Simulation summary

When trigonal GaSi2Se (No. 164) is calculated with r2SCAN+rVV10, the unit-cell volume is 358.2 Å³ and the number of atoms in the cell is 16. When tetragonal IrRuLaAs2 (No. 119) is calculated with r²SCAN, the unit cell volume is 194.8 Å³, the number of atoms in the cell is 10 and the volume per atom is 19.48 Å³. When AlB2-type ErSi2 is calculated with GGA-PBEsol (remark: not the ground state), the cell volume V is 53.31 Å³, the number of formula units Z is 1 and the volume per atom is 17.77 Å³. We ran mBEEF on AgAuSn8 (C222) and found that its cell volume is 501.2 Å³ and its number of formula units Z is 2. When delta1-MoN is calculated with PET-OMAD-S (machine-learned potential), the volume of the unit cell is 19.79 Å³ and the number of formula units Z is 1. When orthorhombic In2CuSc (No. 63) is calculated with r²SCAN, the unit cell volume (16 atoms) is 315.4 Å³. We ran r²SCAN on Mg8Si3Ge (Pm-3m) and found that its volume of the unit cell (12 atoms) is 254.4 Å³. When Ti2LiO4 spinel is calculated with SevenNet-l3i5 (machine-learned potential), the volume of the conventional unit cell is 607.3 Å³ and the number of atoms in the cell is 56. When antiperovskite Ca3NTl is calculated with GGA-PBEsol, the volume of the unit cell (5 atoms) is 116.2 Å³. We ran r2SCAN+rVV10 on orthorhombic Sr5Ge2Te2 (No. 64) and found that its volume of the conventional unit cell is 1175 Å³, its number of formula units Z is 4 and its volume per atom is 32.64 Å³. When SrPdO2 (P4/mmm) is calculated with MACE-MPA-0 (machine-learned potential), the unit cell volume is 58.66 Å³ and the number of atoms in the cell is 4. When orthorhombic Sc2S2BrI (No. 25) is calculated with HSE06+D3, the cell volume is 169.9 Å³ and the number of formula units Z is 1. When Nb8Ni3Pt (I4mm) is calculated with vdW-DF3-opt2, the conventional cell volume is 380.0 Å³ and the number of formula units Z is 2. When monoclinic MoW2Ge3Si3 (No. 8) is calculated with PET-MAD-S 1.6 (machine-learned potential), the unit cell volume (Z = 2) is 254.9 Å³. When orthorhombic Sn2Al3Rh2Ru2 (No. 65) is calculated with r²SCAN, the unit cell volume (Z = 2) is 279.0 Å³ and the volume per atom is 15.50 Å³. When rhombohedral TiCaS2 (No. 166) is calculated with r²SCAN, the unit-cell volume (hexagonal axes) is 232.0 Å³ and the number of formula units Z is 3. We ran HSE on orthorhombic Sn7C (No. 38) and found that its cell volume V is 475.4 Å³, its number of atoms in the cell is 16 and its volume per atom is 29.71 Å³. When α-LaC2 is calculated with HISS, the cell volume (Z = 2) is 101.8 Å³. When Ge2Sn5C (Pmm2) is calculated with GFN1-xTB (tight binding) (remark: doubtful: it relaxed to a cell whose proportions differ from the given one's by over 8%), the cell volume (Z = 1) is 197.5 Å³. When rhombohedral Al3NiTa2 (No. 166) is calculated with r²SCAN, the cell volume (hexagonal axes) is 263.0 Å³ and the number of formula units Z is 3. When hexagonal Al9MnCa3Si5 (No. 189) is calculated with GGA-PBE, the cell volume V (Z = 1) is 327.6 Å³. When monoclinic Hf2N2AtBr (No. 15) is calculated with rVV10, the unit cell volume (Z = 4) is 576.1 Å³ and the volume per atom is 24.00 Å³. We ran r²SCAN on tetragonal UAsTe (No. 129) and found that its unit cell volume is 157.5 Å³ and its number of atoms in the cell is 6. When hexagonal Au5Ba (No. 191) is calculated with revTPSS, the unit cell volume is 129.0 Å³, the number of formula units Z is 1 and the volume per atom is 21.50 Å³. When IrS2 (Pnma) is calculated with r2SCAN+D3, the cell volume is 397.9 Å³ and the number of atoms in the cell is 24. When rhombohedral CdMgTe2 (No. 160) is calculated with HSE, the unit cell volume (hexagonal axes) is 414.4 Å³, the number of formula units Z is 3 and the volume per atom is 34.53 Å³. When tetragonal WTa2V3C6 (No. 99) is calculated with HSE12, the unit cell volume (Z = 1) is 118.1 Å³. When D024 HfPd3 (P63/mmc) is calculated with r²SCAN, the unit cell volume is 252.5 Å³ and the number of formula units Z is 4. We ran PBE+D3(BJ) on trigonal AlGa2AsSb2 (No. 156) and found that its unit cell volume is 160.5 Å³ and its number of atoms in the cell is 6. When tetragonal CrLi2O4 (No. 121) is calculated with GGA-PBE, the unit-cell volume (Z = 2) is 182.7 Å³. When orthorhombic Al3P2As (No. 44) is calculated with PET-MAD-S 1.6 (machine-learned potential), the cell volume (12 atoms) is 255.5 Å³. We ran HSE06+D3 on Ag2CdSiSeS3 (Cm) and found that its unit cell volume (Z = 2) is 355.4 Å³.